DFT results

- ordered CdTe0.5Se0.25S0.25 (I-42m, tetragonal): strained cells' stresses (r2SCAN+rVV10) longitudinal elastic constant cl (input to AMSET) 68 GPa
- ordered Mg0.5Zn0.5Te (I-42d, tetragonal), temperature: 900, bands: hse06, carriers: electrons, doping: 19: strained cells' stresses (r2SCAN+rVV10) longitudinal elastic constant cl (input to AMSET) 68 GPa